BaNiSi3 in Cmcm; r2SCAN; electric field gradient V_zz at Ba: 5.62 ×10²¹ V/m²; η of the EFG at Ba: 0.07; Ba quadrupolar coupling constant C_Q (absolute value): 32.1 MHz; highest NQR transition frequency for Ba: 16.1 MHz; electric field gradient V_zz at Ni: -0.86 ×10²¹ V/m²; η of the EFG at Ni: 0.85
RaHf(PO4)2 in C2/m; r2SCAN; electric field gradient V_zz at P: -2.76 ×10²¹ V/m²; η of the EFG at P: 0.07
Sc6PdAl5 in Cmmm; r2SCAN; electric field gradient V_zz at Pd: -1.34 ×10²¹ V/m²; η of the EFG at Pd: 0.12; Pd quadrupolar coupling constant C_Q (absolute value): 21.4 MHz; highest NQR transition frequency for Pd: 6.41 MHz
YAgSn2 in P4/mmm; r2SCAN; electric field gradient V_zz at Y: 0.08 ×10²¹ V/m²; η of the EFG at Y: 0.00; electric field gradient V_zz at Ag: 0.91 ×10²¹ V/m²; η of the EFG at Ag: 0.00; electric field gradient V_zz at Sn: 20.6 ×10²¹ V/m²; η of the EFG at Sn: 0.56